Computed values

- BeCdSi$_2$P$_4$ [#82]: AMSET without the carriers' screening of phonons (r²SCAN's bands fitted to HSE06's, with spin-orbit coupling) relative contribution of polar optical phonons to electron scattering in the pure crystal at 600 K 89 %, thermoelectric power factor (PF) anisotropy ratio, best/worst axis, with electron doping optimised for the best axis (AMSET, T = 600 K) 1.2, maximum n-type power factor along the best axis at 600 K (AMSET) 44.7 μW/(cm K²), AMSET n-type conductivity at 600 K for n = 10¹⁹ cm⁻³ 107 S/cm, electron mobility at n = 10¹⁹ cm⁻³ and 600 K (AMSET) 67 cm² V⁻¹ s⁻¹